With DFT-PBEsol, we obtain for B2 PdCa a total EPC strength λ of 0.142 and an electron MFP at room temperature of 21.29 nm.